Simulation summary

Pt3Cu2 intermetallic in No. 164 | r2SCAN | unscreened plasma energy of the conduction electrons: 7.28 eV | smallest principal value of unscreened ħω_p: 5.37 eV | quasi-static Q_LSPR (−ε_1/ε_2) at 633 nm: 0.79 | solar absorptance of an opaque sample: 26 % | light transmittance τ_v of a 10 nm layer: 25 % | width of the hyperbolic region: 0.00 eV
ScMgGa4 intermetallic in No. 71 | r2SCAN | unscreened plasma energy of the conduction electrons: 5.08 eV | smallest principal value of unscreened ħω_p: 3.93 eV | lowest plasmon energy: 14.19 eV | quasi-static Q_LSPR (−ε_1/ε_2) at 633 nm: 0.12 | solar absorptance of an opaque sample: 34 % | light transmittance τ_v of a 10 nm layer: 13 %
Hf2PdGa2 intermetallic in No. 127 | r2SCAN | unscreened plasma energy of the conduction electrons: 2.81 eV | smallest principal value of unscreened ħω_p: 2.39 eV | lowest plasmon energy: 15.00 eV | solar absorptance of an opaque sample: 49 % | light transmittance τ_v of a 10 nm layer: 22 % | width of the hyperbolic region: 0.00 eV
Y8Ge3AsTe3 in R-3m | r²SCAN+rVV10 | unscreened plasma energy of the conduction electrons: 2.14 eV | smallest principal value of unscreened ħω_p: 1.93 eV | lowest plasmon energy: 15.14 eV | solar absorptance of an opaque sample: 62 % | light transmittance τ_v of a 10 nm layer: 42 % | width of the hyperbolic region: 0.00 eV
yttrium palladium silicide Y2PdSi in No. 38 | r2SCAN | unscreened plasma energy of the conduction electrons: 2.61 eV | smallest principal value of unscreened ħω_p: 1.48 eV | lowest plasmon energy: 13.88 eV | solar absorptance of an opaque sample: 47 % | light transmittance τ_v of a 10 nm layer: 28 % | width of the hyperbolic region: 0.00 eV
lanthanum ruthenium rhodium boride LaRuRhB2 in No. 22 | r2SCAN | unscreened plasma energy of the conduction electrons: 3.16 eV | smallest principal value of unscreened ħω_p: 2.71 eV | lowest plasmon energy: 13.72 eV | solar absorptance of an opaque sample: 52 % | light transmittance τ_v of a 10 nm layer: 22 % | width of the hyperbolic region: 0.00 eV
rhodium telluride Rh3Te2 in No. 11 | r2SCAN | unscreened plasma energy of the conduction electrons: 2.56 eV | smallest principal value of unscreened ħω_p: 1.53 eV | lowest plasmon energy: 20.89 eV | quasi-static Q_LSPR (−ε_1/ε_2) at 633 nm: 0.06 | solar absorptance of an opaque sample: 43 % | light transmittance τ_v of a 10 nm layer: 21 %
Cu2Au3Al intermetallic in No. 65 | r2SCAN | unscreened plasma energy of the conduction electrons: 7.67 eV | smallest principal value of unscreened ħω_p: 7.47 eV | quasi-static Q_LSPR (−ε_1/ε_2) at 633 nm: 2.4 | solar absorptance of an opaque sample: 20 % | light transmittance τ_v of a 10 nm layer: 45 % | width of the hyperbolic region: 0.00 eV